compound	space group	functional	calculated smallest direct gap [eV]
LiAlS2	F-43m	HSE06	1.21